Calculated properties

Task: estimate the r²SCAN result for Y₈NiSe₃S₄ in R3̄m.
Answer: energy above hull (E_hull) 23 meV/atom, cohesive energy per atom 5.51 eV/atom, Fermi-level density of states 0.33 per eV per atom, bare linear specific-heat coefficient γb 12.3 mJ/(mol K²) and ρ_calc 5.23 g cm⁻³